Computed values

Within DFT (r2SCAN), tetragonal Ca$_4$As$_2$S (space group I$\bar{4}$2d) (remark: signs depend on the cell's orientation) is found to have a piezoelectric charge coefficient d14 of 8.3 pC/N and a piezoelectric charge coefficient d36 of 24.5 pC/N.
NbZr2Ru4Ge2Si2 (space group Immm) was studied in PET-OMAD-S (machine-learned potential), where its incompressibility equals 190 GPa.
hexagonal MgRh$_6$GeAs$_3$ (space group P$\bar{6}$m2) was studied in DFT (r2SCAN), where its 4d-projected electron count per Rh site in the occupied bands equals 8.3, its centroid of the occupied Rh 4d PDOS (E$_F$ = 0) equals -2.87 eV, its 4s-projected electron count per Ge site in the occupied bands equals 1.4, its centroid of the occupied Ge 4s PDOS (E$_F$ = 0) equals -9.80 eV, its 4p-projected electron count per Ge site in the occupied bands equals 2.7 and its centroid of the occupied Ge 4p PDOS (E$_F$ = 0) equals -4.60 eV.
monoclinic gadolinium oxide (100) (top layer GdO, then O, from the bulk band edges) was studied in DFT (r2SCAN), where its CBM depth below vacuum equals 0.47 eV. Experiment gives Gd2O3 (Ia-3) a surface electron affinity of 2.5 eV.
triclinic Li$_2$Cr$_3$(P$_2$O$_7$)$_2$ (space group P$\bar{1}$) was studied in r2SCAN+U shifted to the HSE06 gap, where its energy at which direct absorption first reaches 1 per micrometre equals 4.72 eV, its calculated absorption edge offset above E$_g$ equals 0.09 eV, its energy at which direct absorption first reaches 10 per micrometre equals 7.24 eV, its direct absorption coefficient at 589 nm equals 0.00 per μm and its ideal PCE at 0.5 μm absorber thickness (direct transitions only) equals 0.0 %.
Within DFT (r2SCAN), cubic Ta$_3$CoAl$_2$N (space group Fd$\bar{3}$m) is found to have an incompressibility of 228 GPa.
Cd5Se4S (space group P3m1) was studied in hybrid DFT (HSE06), where its calculated smallest direct band-gap energy E$_g$,dir equals 1.57 eV, its calculated E$_g$ (with SOC) equals 1.44 eV and its calculated smallest direct gap including spin–orbit coupling (SOC) equals 1.44 eV.
monoclinic CsTlGeSeS$_2$ (space group C2/m) was studied in r2SCAN+rVV10, where its calculated band-gap energy equals 1.99 eV.
hexagonal La$_3$Mg$_3$Ir$_2$Pd (space group P$\bar{6}$2m) was studied in DFT (r2SCAN), where its zz component of the La electric-field-gradient tensor in its principal axis system equals -2.63 ×10²¹ V/m², its magnitude of the La quadrupole coupling constant equals 13.1 MHz, its highest-frequency La NQR line equals 2.74 MHz, its zz component of the Mg electric-field-gradient tensor in its principal axis system equals -0.56 ×10²¹ V/m² and its quadrupole asymmetry parameter for magnesium equals 0.96.
Within r2SCAN with HSE06 band edges, interstitial O in CaGaO(BO3) (space group Ccc2) is found to have a (+/0) CTL above the VBM of 1.57 eV, a (+/0) CTL below the CBM of 4.29 eV, a (0/-) CTL above the VBM of 2.97 eV, a (0/-) CTL below the CBM of 2.88 eV, a (-/2-) CTL above the VBM of 3.19 eV and a (-/2-) CTL below the CBM of 2.67 eV.
Within r2SCAN with spin–orbit coupling, holes in BaInTaO5 (space group C2/c) is found to have a S (900 K, doping 1e+18 cm⁻³) of 793 uV/K, a S (900 K, doping 1e+19 cm⁻³) of 595 uV/K, a S (900 K, doping 1e+20 cm⁻³) of 396 uV/K and a S (900 K, doping 1e+21 cm⁻³) of 198 uV/K.
tetragonal La$_4$GeSe$_3$ (space group I4/mmm) was studied in r2SCAN+rVV10, where its mean atomic volume equals 28.8 A^3/atom.
Within r2SCAN with spin–orbit coupling, trigonal Ca$_3$Mg$_2$Cu$_2$As$_4$ (space group P$\bar{3}$m1) (remark: The undoped crystal's own electrons and holes change the coefficient by 10 μV/K or more up to 10¹⁸ per cm³ at 600 K and up to 10¹⁹ at 900 K, and the second set's often at heavier doping and lower temperature too. Those values hang on the gap, and on giving electrons and holes the same relaxation time. r2SCAN usually makes a gap too narrow. HSE06 gives these bands a gap of 0.87 eV) is found to have a Seebeck tensor component S$_{aa}$ at 300 K without doping of 255 uV/K, a Seebeck tensor component S$_{aa}$ at 600 K without doping of 154 uV/K, a Seebeck tensor component S$_{aa}$ at 900 K without doping of 119 uV/K, a Seebeck tensor component S$_{cc}$ at 300 K without doping of -754 uV/K, a Seebeck tensor component S$_{cc}$ at 600 K without doping of -594 uV/K and a Seebeck tensor component S$_{cc}$ at 900 K without doping of -525 uV/K.
The Sc$_{i}$ defect in triclinic Sc$_{11}$Nb$_3$O$_{24}$ (space group P1) was studied in r2SCAN with HSE06 band edges, where its number of unpaired spins in charge state +3 equals 0.00 and its number of unpaired spins in charge state +2 equals 1.
Within DFT (r2SCAN), monoclinic Ba$_2$Pd(PO$_4$)$_2$ (space group C2/m) (at T = 300 K) is found to have a lattice thermal conductivity along the a axis within a single 100 nm grain of 2.1 W/m-K, a lattice thermal conductivity along the b axis within a single 100 nm grain of 3.4 W/m-K and an intragrain lattice thermal conductivity along c for a grain size of 100 nm of 2.1 W/m-K.
rhombohedral Ca$_3$NiCl$_8$ (space group R$\bar{3}$m) was studied in r2SCAN+U+rVV10, where its m$_h$ (∥ ab) equals 4.2 m_e and its hole effective mass along the c axis equals 1.8 m_e.
The Br$_{S}$ defect in ullmannite-type BiIrS was studied in hybrid DFT (HSE06) (remark: further charges may be stable), where its (+/0) CTL above the VBM equals 1.39 eV and its (+/0) CTL below the CBM equals 0.01 eV.
Within r2SCAN+rVV10, amorphous Zr48Ti21Ga16Al15 oxide (remark: a learned potential made the glass) is found to have a constant-volume specific heat (harmonic approximation, 100 K) of 0.192 J/(g K), a constant-volume specific heat (harmonic approximation, 150 K) of 0.309 J/(g K), a constant-volume specific heat (harmonic approximation, 200 K) of 0.404 J/(g K), a constant-volume specific heat (harmonic approximation, 250 K) of 0.475 J/(g K), a constant-volume specific heat (harmonic approximation, 300 K) of 0.527 J/(g K) and a constant-volume specific heat (harmonic approximation, 400 K) of 0.595 J/(g K).
NaLuO2 (space group P63/mmc) (-2% uniaxial strain along [1-100]) was studied in DFT (LDA), where its calculated band-gap energy equals 3.38 eV.
Within DFT-PBEsol, Sn2Si2CGe3 (space group Pmm2) is found to have a lowest Γ-point phonon frequency excluding acoustic modes (imaginary reported as negative) of 46.64 cm-1.
Within r2SCAN with HSE06 band edges, the Ge$_{Ca}$ defect in triclinic calcium metagermanate (CaGeO$_3$) (space group P$\bar{1}$) (crystallographic site 2i, (x, y, z) = (0.07, 0.43, 0.17)) (remark: further charges may be stable) is found to have a 300 K emission peak width (FWHM) for capture of a VBM hole by the 0 charge state of 0.71 eV.
Within DFT (r2SCAN), cubic Pa$_3$Ge (space group Pm$\bar{3}$m) is found to have a formation enthalpy of -0.32 eV per atom.
Sn2Cd6S7Se (space group P3m1) was studied in DFT (r2SCAN), where its mean atomic volume equals 27.8 A^3/atom.
Within AM05, tetragonal Mg$_3$Ir$_2$Ag (space group P4/mmm) is found to have a mean atomic volume of 15.5 A^3/atom.